Simulation summary

## Sr2NiFeO6 (Fm-3m)
r²SCAN+U results
cell volume: 448.4 Å³
number of formula units Z: 4